Calculated properties

Q: What does PBEsol+DMFT give for Nb₆IrSn (Pm3̄, #200)?
A: The electronic heat capacity coefficient γ is 24.760 mJ/(mol K²).

Q: What does r2SCAN give for TaMoFe₄ (F4̄3m, #216)?
A: The energy above hull is 77 meV/atom, the cohesive energy is 5.37 eV/atom, the states at Fermi level is 0.55 per eV per atom, the unenhanced Sommerfeld coefficient is 7.80 mJ/(mol K²), the density is 10.47 g/cm³ and the formation energy with spin-orbit coupling is 0.005 eV/atom.

Q: What does PBEsol+DMFT give for rhodium(IV) oxide (RhO₂) (R3̄m, #166)?
A: The electronic heat capacity coefficient γ is 10.782 mJ/(mol K²).

Q: What does PBEsol+DMFT give for Heusler TiPd2Al (Fm-3m)?
A: The electronic heat capacity coefficient γ is 9.344 mJ/(mol K²).

Q: What does r2SCAN give for Ti₂Co₅AlB₂ (P4/mbm, #127)?
A: The energy above hull is 41 meV/atom, the cohesive energy is 5.43 eV/atom, the states at Fermi level is 0.41 per eV per atom, the unenhanced Sommerfeld coefficient is 9.6 mJ/(mol K²) and the density is 6.99 g/cm³.

Task: estimate the r2SCAN result for Mg2Rh12B7 (P-6).
Answer: energy above hull 76 meV/atom, cohesive energy 5.70 eV/atom, states at Fermi level 0.38 per eV per atom, unenhanced Sommerfeld coefficient 18.9 mJ/(mol K²) and density 9.11 g/cm³

Task: estimate the r2SCAN result for SnV₄O₁₂ (C2, #5).
Answer: vibrational entropy (50 K) 39 J/(mol K), vibrational entropy (100 K) 105 J/(mol K), vibrational entropy (200 K) 238 J/(mol K), vibrational entropy (298 K) 347 J/(mol K), vibrational entropy (600 K) 588 J/(mol K) and vibrational entropy (1000 K) 789 J/(mol K)

Task: estimate the r2SCAN result for Gd₂Ir₃Ge₅ (Ibam, #72).
Answer: energy above hull 0.0 meV/atom, cohesive energy 5.65 eV/atom, states at Fermi level 0.34 per eV per atom, unenhanced Sommerfeld coefficient 8.0 mJ/(mol K²), density 11.52 g/cm³ and formation energy with spin-orbit coupling -0.762 eV/atom

Q: What does PBEsol+DMFT give for Sc₆Ru₃Rh₂ (Immm, #71)?
A: The electronic heat capacity coefficient γ is 16.06 mJ/(mol K²).

Q: What does r2SCAN+rVV10 give for SrAlSb (Pnma, #62)?
A: The energy above hull is 99 meV/atom, the cohesive energy is 3.57 eV/atom, the states at Fermi level is 0.08 per eV per atom, the unenhanced Sommerfeld coefficient is 0.57 mJ/(mol K²), the density is 4.32 g/cm³ and the formation energy with spin-orbit coupling is -0.738 eV/atom.

Task: estimate the PBEsol+DMFT result for LaTi₂Si₂N (I4/mmm, #139) (same cell size and shape as LaRu₂Si₂N).
Answer: electronic heat capacity coefficient γ 19.512 mJ/(mol K²)

Task: estimate the r2SCAN result for Sc₂ZrN₂ (Immm, #71).
Answer: energy above hull 68 meV/atom, cohesive energy 6.35 eV/atom, states at Fermi level 0.51 per eV per atom, unenhanced Sommerfeld coefficient 6.00 mJ/(mol K²) and density 4.90 g/cm³

Task: estimate the r2SCAN, harmonic, at constant volume result for lithium metahafnate (Li₂HfO₃) (Cmmm, #65).
Answer: harmonic heat capacity at 298 K by r2SCAN 113.4 J/(mol K)

Task: estimate the r2SCAN+rVV10 result for rock-salt europium sulphide (EuS).
Answer: energy above hull 0.0 meV/atom, cohesive energy 5.23 eV/atom, states at Fermi level 0.38 per eV per atom, unenhanced Sommerfeld coefficient 1.80 mJ/(mol K²) and density 6.15 g/cm³
In the lab, it shows a cohesive energy of 204.8 kcal/mol (298 K) and a density of 5.7 g/cm³ (cubic).

Task: estimate the PBEsol+DMFT result for HfTiRh₆ (P4/mmm, #123) (+1.2% (001) biaxial strain).
Answer: electronic heat capacity coefficient γ 20.600 mJ/(mol K²)

Q: What does PET-OMAD-S (machine-learned potential) give for HfPdSi (Pnma)?
A: The lowest optical phonon at the zone centre (negative if imaginary) is 104.5 cm⁻¹, the mean linear thermal expansion coefficient at 300 K is 8.883 10⁻⁶/K, the mean Grüneisen parameter at 300 K is 1.842, the heat capacity at constant pressure at 300 K is 69.21 J/(mol K) and the entropy at 298.15 K is 91.08 J/(mol K).